crystal, space group, method, result
orthorhombic Na2SeO4 (sodium selenate), Fddd, r²SCAN, unit cell volume (56 atoms) 771.1 Å³
orthorhombic Mo3Ga, Cmmm, r²SCAN, unit cell volume (8 atoms) 124.1 Å³
TiVO4, Pmc21, GGA-PBEsol, unit cell volume (Z = 2) 130.3 Å³
YPt3O6, Cmmm, GGA-PBEsol, unit cell volume 242.6 Å³; number of formula units Z 2
TiNi5, Cmmm, GGA-PBEsol, unit cell volume (Z = 2) 131.6 Å³
hexagonal YAlGe, P-6m2, DFT-LDA, unit cell volume (Z = 1) 58.56 Å³; volume per atom 19.52 Å³
HgCl2, Pnma, r²SCAN, unit cell volume 337.9 Å³; number of atoms in the cell 12; volume per atom 28.16 Å³
hexagonal AlSe (aluminum monoselenide), P6_3mc, rVV10, unit cell volume 411.5 Å³; number of atoms in the cell 16; volume per atom 25.72 Å³
RbH2PO4, I-42d, r²SCAN, unit cell volume (32 atoms) 416.0 Å³; volume per atom 13.00 Å³
Ag2CO3, P21/m, GGA-PBEsol, unit cell volume (12 atoms) 147.7 Å³
monoclinic Al2TeS, C2/m, r2SCAN+D3(BJ), unit cell volume 425.7 Å³; number of atoms in the cell 16
GdAl2, P63/mmc, r²SCAN, unit cell volume 246.2 Å³; number of atoms in the cell 12
triclinic Ti3B27O9N25, P1, r²SCAN, unit cell volume 624.6 Å³; number of formula units Z 1
Cu2CdGeTe4, C2, r²SCAN, unit cell volume 457.9 Å³; number of formula units Z 2; volume per atom 28.62 Å³
Sr7CaP4, R3m, rVV10, unit cell volume (hexagonal axes) 1465 Å³; number of atoms in the cell 36; volume per atom 40.69 Å³
cubic Rh7Si, Fm-3m, r²SCAN, unit cell volume (Z = 4) 433.1 Å³